First-principles data

Crystal  Symmetry  Theory  Result
AlTi2VO6  P1  r²SCAN+U  Pugh ratio (K/G) 2.29; P-wave velocity VP 8.73 km/s; transverse sound velocity 4.59 km/s; Debye-averaged speed of sound 5.13 km/s; Debye temperature TD 709 K; κ_min 2.1 W/(m·K)
La2AuAlSe5  Cmc21  r²SCAN+rVV10 shifted to the HSE06 gap  calculated absorption onset relative to the band gap 0.12 eV; energy at which direct absorption first reaches 10 per micrometre 2.62 eV; α at 589 nm (direct transitions only) 1.5 per μm; ideal PCE at 0.5 μm absorber thickness (direct transitions only) 22.0 %
tetragonal Sn4CuPt3La2  P-4m2, tetragonal  r2SCAN  lanthanum electric field gradient (Vzz) 4.98 ×10²¹ V/m²; La-site field-gradient asymmetry parameter 0.43; unsigned quadrupole coupling constant (QCC) of La 24.8 MHz; highest nuclear quadrupole resonance frequency of lanthanum 5.21 MHz; copper electric field gradient (Vzz) -0.94 ×10²¹ V/m²; Cu-site field-gradient asymmetry parameter 0.00
orthorhombic ScCuCsS3  Cmcm, orthorhombic  r2SCAN  mean Bader effective charge QB of Cs 0.82 e; mean Bader effective charge QB of Cu 0.60 e; mean Bader effective charge QB of Sc 1.87 e; mean Bader effective charge QB of S -1.10 e